WOF<sub>4</sub> in I4
functional: r2SCAN+rVV10
heat capacity at 50 K and constant volume: 29.4 J/(mol K)
heat capacity at 100 K and constant volume: 60.6 J/(mol K)
heat capacity at 200 K and constant volume: 95.4 J/(mol K)
heat capacity at 298 K and constant volume: 114.6 J/(mol K)
heat capacity at 600 K and constant volume: 137.4 J/(mol K)
heat capacity at 1000 K and constant volume: 144.6 J/(mol K)
experiment: WOF4 (C2/m): heat capacity = 133.6 J/(mol K) (298.15 K)

Sc<sub>2</sub>O<sub>3</sub> in R-3c
functional: DFT (r2SCAN)
heat capacity at 50 K and constant volume: 6.0 J/(mol K)
heat capacity at 100 K and constant volume: 29.0 J/(mol K)
heat capacity at 200 K and constant volume: 73.0 J/(mol K)
heat capacity at 298 K and constant volume: 95.0 J/(mol K)
heat capacity at 600 K and constant volume: 116.0 J/(mol K)
heat capacity at 1000 K and constant volume: 121.5 J/(mol K)
experiment: Sc2O3 (cubic, Ia-3): heat capacity = 94 J/(mol K)

Cs3(B12H12)I in R-3m
functional: DFT (r2SCAN)
heat capacity at 50 K and constant volume: 112 J/(mol K)
heat capacity at 100 K and constant volume: 140 J/(mol K)
heat capacity at 200 K and constant volume: 204 J/(mol K)
heat capacity at 298 K and constant volume: 300 J/(mol K)
heat capacity at 600 K and constant volume: 487 J/(mol K)
heat capacity at 1000 K and constant volume: 585 J/(mol K)

ScBiSe<sub>3</sub> in R3m
functional: r2SCAN+rVV10
heat capacity at 50 K and constant volume: 50.0 J/(mol K)
heat capacity at 100 K and constant volume: 91.0 J/(mol K)
heat capacity at 200 K and constant volume: 114.0 J/(mol K)
heat capacity at 298 K and constant volume: 119.5 J/(mol K)
heat capacity at 600 K and constant volume: 123.5 J/(mol K)
heat capacity at 1000 K and constant volume: 124.5 J/(mol K)

Y<sub>2</sub>SiCl<sub>2</sub> in P-3m1
functional: r2SCAN+rVV10
heat capacity at 50 K and constant volume: 31.5 J/(mol K)
heat capacity at 100 K and constant volume: 76.5 J/(mol K)
heat capacity at 200 K and constant volume: 108.0 J/(mol K)
heat capacity at 298 K and constant volume: 116.5 J/(mol K)
heat capacity at 600 K and constant volume: 122.5 J/(mol K)
heat capacity at 1000 K and constant volume: 124.0 J/(mol K)

Ni2ScTaO6 in R3
functional: r2SCAN+U
heat capacity at 50 K and constant volume: 21 J/(mol K)
heat capacity at 100 K and constant volume: 71 J/(mol K)
heat capacity at 200 K and constant volume: 151 J/(mol K)
heat capacity at 298 K and constant volume: 192 J/(mol K)
heat capacity at 600 K and constant volume: 232 J/(mol K)
heat capacity at 1000 K and constant volume: 243 J/(mol K)

PbCaSr in Pnma
functional: DFT (r2SCAN)
heat capacity at 50 K and constant volume: 40.8 J/(mol K)
heat capacity at 100 K and constant volume: 61.5 J/(mol K)
heat capacity at 200 K and constant volume: 71.1 J/(mol K)
heat capacity at 298 K and constant volume: 72.9 J/(mol K)
heat capacity at 600 K and constant volume: 74.4 J/(mol K)
heat capacity at 1000 K and constant volume: 74.7 J/(mol K)

YOF in Pnma
functional: DFT (r2SCAN)
heat capacity at 50 K and constant volume: 8.4 J/(mol K)
heat capacity at 100 K and constant volume: 26.7 J/(mol K)
heat capacity at 200 K and constant volume: 51.3 J/(mol K)
heat capacity at 298 K and constant volume: 61.8 J/(mol K)
heat capacity at 600 K and constant volume: 71.1 J/(mol K)
heat capacity at 1000 K and constant volume: 73.5 J/(mol K)

Bi<sub>2</sub>O<sub>5</sub>Te in Aem2
functional: r2SCAN+rVV10
heat capacity at 50 K and constant volume: 52.8 J/(mol K)
heat capacity at 100 K and constant volume: 96.0 J/(mol K)
heat capacity at 200 K and constant volume: 141.6 J/(mol K)
heat capacity at 298 K and constant volume: 164.8 J/(mol K)
heat capacity at 600 K and constant volume: 188.8 J/(mol K)
heat capacity at 1000 K and constant volume: 195.2 J/(mol K)

OsTe2 in Pnnm
functional: DFT (r2SCAN)
heat capacity at 50 K and constant volume: 20.1 J/(mol K)
heat capacity at 100 K and constant volume: 49.2 J/(mol K)
heat capacity at 200 K and constant volume: 66.9 J/(mol K)
heat capacity at 298 K and constant volume: 71.1 J/(mol K)
heat capacity at 600 K and constant volume: 73.8 J/(mol K)
heat capacity at 1000 K and constant volume: 74.4 J/(mol K)

NH<sub>4</sub>NaPO<sub>3</sub>F·H<sub>2</sub>O in Pc
functional: r2SCAN+rVV10
heat capacity at 50 K and constant volume: 35 J/(mol K)
heat capacity at 100 K and constant volume: 83 J/(mol K)
heat capacity at 200 K and constant volume: 143 J/(mol K)
heat capacity at 298 K and constant volume: 181 J/(mol K)
heat capacity at 600 K and constant volume: 241 J/(mol K)
heat capacity at 1000 K and constant volume: 281 J/(mol K)

Y<sub>2</sub>GeO<sub>7</sub>C in P-1
functional: DFT (r2SCAN)
heat capacity at 50 K and constant volume: 26 J/(mol K)
heat capacity at 100 K and constant volume: 80 J/(mol K)
heat capacity at 200 K and constant volume: 151 J/(mol K)
heat capacity at 298 K and constant volume: 189 J/(mol K)
heat capacity at 600 K and constant volume: 240 J/(mol K)
heat capacity at 1000 K and constant volume: 260 J/(mol K)